When Cs₂TlMo₃F₁₂ (C2/m) is calculated with r2SCAN+U shifted to the HSE06 gap, the direct absorption onset at α = 1 μm⁻¹ is 4.33 eV, the theoretical offset of the absorption onset above the band gap is 1.00 eV, the direct absorption onset at α = 10 μm⁻¹ is 5.70 eV, the linear absorption coefficient (direct transitions, 589 nm) is 0.00 per μm and the photovoltaic efficiency limit of a 0.5 μm film from direct optical transitions is 0.2 %.

When C₅H₁₁Cl₃GaN (P1̄) is calculated with r2SCAN+rVV10, the VB1–VB2 splitting is 0.00 eV.

We ran r2SCAN + SOC on holes in RuAsP (Pmn21) (remark: The undoped crystal's own electrons and holes change the coefficient by 10 μV/K or more up to 10¹⁹ per cm³ at 600 K and up to 10²⁰ at 900 K, and the second set's often at heavier doping and lower temperature too. Those values hang on the gap, and on giving electrons and holes the same relaxation time. r2SCAN usually makes a gap too narrow. HSE06 gives these bands a gap of 0.95 eV) and found that its thermopower at 900 K for a doping level of 1e+18 cm⁻³ is 6 uV/K, its thermopower at 900 K for a doping level of 1e+19 cm⁻³ is 153 uV/K, its thermopower at 900 K for a doping level of 1e+20 cm⁻³ is 342 uV/K and its thermopower at 900 K for a doping level of 1e+21 cm⁻³ is 183 uV/K.

We ran DFT-r2SCAN on Cu5ScS4 (Immm) and found that its shortest Cu–S bond length is 2.28 angstrom and its shortest Sc–S bond length is 2.62 angstrom.

When Sr2CoO2Br2 (I4/mmm) is calculated with r2SCAN+U+rVV10, the shear modulus is 34.8 GPa, the E is 85.3 GPa, the Poisson's ratio σ is 0.22, the volumetric mass density is 5.22 g cm⁻³, the bulk modulus B is 38.6 GPa and the universal anisotropy index A^U is 2.2.

When electron transport in filled skutterudite ThFe₄P₁₂ is calculated with r2SCAN + SOC (remark: The undoped crystal's own electrons and holes change the coefficient by 10 μV/K or more up to 10¹⁸ per cm³ at 600 K and up to 10¹⁹ at 900 K, and the second set's often at heavier doping and lower temperature too. Those values, of which some even have their sign reversed, hang on the gap, and on giving electrons and holes the same relaxation time. r2SCAN usually makes a gap too narrow. HSE06 gives these bands a gap of 1.05 eV), the thermopower at 600 K for a doping level of 1e+18 cm⁻³ is -750 uV/K, the thermopower at 600 K for a doping level of 1e+19 cm⁻³ is -574 uV/K, the thermopower at 600 K for a doping level of 1e+20 cm⁻³ is -376 uV/K and the thermopower at 600 K for a doping level of 1e+21 cm⁻³ is -183 uV/K.

When Sr₄Pt (Cmce) is calculated with r2SCAN+rVV10, the bulk interlayer spacing is 7.50 angstrom and the closest interlayer contact distance is 4.36 angstrom.

When La₂NiPtC (P4/mmm) is calculated with DFT-r2SCAN, the intraband plasma frequency is 4.13 eV, the √⟨v_F²⟩ is 5.29 ×10⁵ m/s, the ρ0λ product is 16.2 ×10⁻¹⁶ Ω m², the minimum plasma frequency is 3.57 eV, the largest principal plasma frequency is 5.05 eV and the ρ × λ (best axis) is 10.3 ×10⁻¹⁶ Ω m².

When La₅RuTe₄ (I4/m) is calculated with r2SCAN+rVV10, the La 5d partial density of states at the Fermi level per eV per La atom is 1.20, the La 4f partial density of states at the Fermi level per eV per La atom is 0.15, the Ru 4d partial density of states at the Fermi level per eV per Ru atom is 0.41, the Te 5s partial density of states at the Fermi level per eV per Te atom is 0.005 and the Te 5p partial density of states at the Fermi level per eV per Te atom is 0.096.

We ran DFT-r2SCAN on Mg2Pt2Ga3 (C2/m) and found that its density of states at the Fermi level is 0.25 per eV per atom.

We ran r2SCAN with HSE06 band edges on an Al atom occupying a Ti lattice site in pre-perovskite lead titanium oxide (remark: further charges may be stable) and found that its ZPL (e⁻ capture at q = 0) is 2.67 eV, its relaxation energy for electron capture in charge state 0 is 1.08 eV, its mean phonon energy ħω for electron capture at q = 0 is 40 meV, its lower limit on the Huang–Rhys factor for electron capture by a center of charge 0 is 26.8, its classical electron capture barrier ΔEb (initial charge 0) is 0.59 eV and its luminescence peak if a centre of charge 0 captures an electron radiatively is 1.59 eV.

We ran r2SCAN+rVV10 on amorphous Ti82La18 oxide (remark: a learned potential made the glass) and found that its k_min(300 K) in the Cahill-Pohl model is 1.1 W/(m K), its Cahill–Pohl κ_min in the high-temperature limit is 1.3 W/(m K), its compressional wave velocity is 6.19 km s⁻¹ and its vT is 3.18 km s⁻¹.